Task: estimate the DFT (r2SCAN) result for Ba5In6 intermetallic (P-6m2).
Answer: distance between nearest indium atoms 3.01 angstrom and nearest-neighbour Ba–In distance 3.51 angstrom

Q: What does DFT (r2SCAN) give for NaLiRhCl6 (P-31c)?
A: The nearest-neighbour Rh–Cl distance is 2.33 angstrom, the nearest-neighbour Li–Cl distance is 2.52 angstrom and the nearest-neighbour Na–Cl distance is 2.78 angstrom.

Task: estimate the r2SCAN+rVV10 result for cesium gallium titanium sulfide (Cs2GaTiS4) (Fddd).
Answer: nearest-neighbour Ga–S distance 2.29 angstrom, nearest-neighbour Ti–S distance 2.33 angstrom and nearest-neighbour Cs–S distance 3.67 angstrom

Q: What does DFT (r2SCAN) give for LaNi4Sn2 intermetallic (I4/mcm)?
A: The distance between nearest nickel atoms is 2.49 angstrom, the nearest-neighbour Ni–Sn distance is 2.56 angstrom and the nearest-neighbour La–Ni distance is 3.08 angstrom.

Q: What does DFT (r2SCAN) give for cesium lead cadmium oxide (Cs2PbCdO4) (I-4)?
A: The nearest-neighbour Pb–O distance is 2.08 angstrom, the nearest-neighbour Cd–O distance is 2.18 angstrom and the nearest-neighbour Cs–O distance is 2.98 angstrom.

Q: What does r2SCAN+rVV10 give for Cs2TaSeBr5 (I4mm)?
A: The nearest-neighbour Ta–Se distance is 2.33 angstrom, the nearest-neighbour Ta–Br distance is 2.57 angstrom and the nearest-neighbour Cs–Se distance is 3.74 angstrom.

Q: What does r2SCAN+rVV10 give for Cs6Br5Cl (C2/m)?
A: The nearest-neighbour Cs–Cl distance is 3.51 angstrom and the nearest-neighbour Cs–Br distance is 3.58 angstrom.

Q: What does r2SCAN+rVV10 give for TlAgSeCl6 (P312)?
A: The nearest-neighbour Se–Cl distance is 2.43 angstrom, the nearest-neighbour Ag–Cl distance is 2.72 angstrom and the nearest-neighbour Tl–Cl distance is 3.10 angstrom.

Task: estimate the DFT (r2SCAN) result for Dy3Ga2 (I4/mcm).
Answer: distance between nearest gallium atoms 2.76 angstrom and nearest-neighbour Dy–Ga distance 2.90 angstrom

Task: estimate the DFT (r2SCAN) result for LaAuZn3 intermetallic (Cmcm).
Answer: distance between nearest zinc atoms 2.53 angstrom, nearest-neighbour Au–Zn distance 2.56 angstrom and nearest-neighbour La–Au distance 3.24 angstrom

Q: What does r2SCAN+rVV10 give for sodium lithium calcium chloride (NaLiCaCl4) (Imma)?
A: The nearest-neighbour Li–Cl distance is 2.38 angstrom, the nearest-neighbour Ca–Cl distance is 2.70 angstrom and the nearest-neighbour Na–Cl distance is 2.75 angstrom.

Task: estimate the r2SCAN+rVV10 result for IrTeI (P21/m).
Answer: nearest-neighbour Ir–Te distance 2.61 angstrom and nearest-neighbour Ir–I distance 2.76 angstrom

Task: estimate the r2SCAN+rVV10 result for C7H17CoF3N5O6S (P21).
Answer: nearest-neighbour N–H distance 1.02 angstrom, nearest-neighbour C–H distance 1.09 angstrom, nearest-neighbour C–O distance 1.24 angstrom, nearest-neighbour C–F distance 1.34 angstrom, nearest-neighbour O–S distance 1.45 angstrom and nearest-neighbour Co–N distance 1.89 angstrom

Task: estimate the DFT (r2SCAN) result for neptunium osmium silicide (NpOsSi) (Pnma).
Answer: nearest-neighbour Os–Si distance 2.46 angstrom and nearest-neighbour Np–Os distance 2.93 angstrom

Q: What does DFT (r2SCAN) give for scandium palladium germanide (Sc3Pd4Ge4) (Immm)?
A: The nearest-neighbour Pd–Ge distance is 2.47 angstrom and the nearest-neighbour Sc–Ge distance is 2.91 angstrom.

Q: What does r2SCAN+rVV10 give for cesium manganese telluride (Cs2Mn3Te4) (Ibam)?
A: The nearest-neighbour Mn–Te distance is 2.71 angstrom and the nearest-neighbour Cs–Te distance is 3.89 angstrom.

Task: estimate the DFT (r2SCAN) result for CaScO(AsO4) (C2/c).
Answer: nearest-neighbour As–O distance 1.69 angstrom, nearest-neighbour Sc–O distance 1.97 angstrom and nearest-neighbour Ca–O distance 2.17 angstrom

Q: What does DFT (r2SCAN) give for Cs2PtHg intermetallic (P-3m1)?
A: The nearest-neighbour Pt–Hg distance is 2.66 angstrom and the nearest-neighbour Cs–Pt distance is 3.59 angstrom.

Task: estimate the DFT (r2SCAN) result for AgAu6In2 intermetallic (P42/mnm).
Answer: nearest-neighbour Ag–Au distance 2.90 angstrom and nearest-neighbour Au–In distance 2.90 angstrom

Q: What does r2SCAN+rVV10 give for La12Co5Pt intermetallic (C2/m)?
A: The nearest-neighbour La–Co distance is 2.73 angstrom and the nearest-neighbour La–Pt distance is 2.91 angstrom.

Q: What does r2SCAN+U give for lithium iron tungsten oxide (LiFeW2O8) (C2/c)?
A: The nearest-neighbour W–O distance is 1.78 angstrom, the nearest-neighbour Fe–O distance is 1.97 angstrom and the nearest-neighbour Li–O distance is 2.09 angstrom.

Task: estimate the DFT (r2SCAN) result for MnFeCo2Ga4 intermetallic (C2/m).
Answer: nearest-neighbour Co–Ga distance 2.57 angstrom, nearest-neighbour Fe–Ga distance 2.59 angstrom and nearest-neighbour Mn–Ga distance 2.60 angstrom

Task: estimate the DFT (r2SCAN) result for bismuth hafnium niobium oxide (Bi3HfNbO9) (P21).
Answer: nearest-neighbour Nb–O distance 1.82 angstrom, nearest-neighbour Hf–O distance 1.97 angstrom and nearest-neighbour Bi–O distance 2.15 angstrom

Task: estimate the DFT (r2SCAN) result for TlNiIO6 (P312).
Answer: nearest-neighbour I–O distance 1.90 angstrom, nearest-neighbour Ni–O distance 2.01 angstrom and nearest-neighbour Tl–O distance 2.29 angstrom